Q: What does MS0 give for diindium pentatelluride (C2/m, #12)?
A: The theoretical band gap is 0.77 eV.

Task: estimate the hybrid DFT (HSE06) result for ScCo3B2 (P6/mmm, #191) (+2% strain applied along the [11-20] axis).
Answer: theoretical band gap 0.00 eV

Q: What does hybrid DFT (HSE06) give for LiPb2OsO6 (I4/m, #87)?
A: The theoretical band gap is 0.00 eV.

Q: What does DFT (r2SCAN) give for Y3MgCo2 (P4/mmm)?
A: The theoretical band gap is 0.00 eV.

Q: What does hybrid DFT (HSE06) give for Sr2Se3 (C2/c, #15)?
A: The theoretical band gap is 2.49 eV.

Q: What does HSE06+D3 give for a freestanding sheet of Li2TeI6 (R-3, #148) (2-layer)?
A: The theoretical band gap is 2.80 eV.

Task: estimate the hybrid DFT (HSE06) result for Sn2VMo2Se10 (P-3m1, #164) (same cell size and shape as Sn2VMo2S10).
Answer: theoretical band gap 0.00 eV

Q: What does r²SCAN+rVV10 give for ZrSn2S4 (C2/m, #12)?
A: The theoretical band gap is 0.29 eV.

Task: estimate the DFT-PBEsol result for Au3AgZn4 (R-3m, #166).
Answer: theoretical band gap 0.00 eV

Q: What does hybrid DFT (HSE06) give for Cd4As2IBr (I-42m, #121)?
A: The theoretical band gap is 1.35 eV.

Q: What does LDA (VWN) give for LaFeGa5 (P4/mmm, #123) (same cell size and shape as ScFeGa5)?
A: The theoretical band gap is 0.00 eV.

Task: estimate the hybrid DFT (HSE06) result for Rb2CdPH (P21/m, #11).
Answer: theoretical band gap 2.33 eV

Q: What does hybrid DFT (HSE06) give for Y6Ge3SeS2 (C2/m, #12)?
A: The theoretical band gap is 0.00 eV.

Task: estimate the GW (G₀W₀@PBE) result for lead bromochloride (Cmmm, #65).
Answer: theoretical band gap 3.89 eV

Task: estimate the HSE12s+SOC result for TiS2Br2 (C2/m, #12).
Answer: theoretical band gap 2.05 eV

Task: estimate the DFT (r2SCAN) result for SrO4 (P2/m).
Answer: theoretical band gap 0.00 eV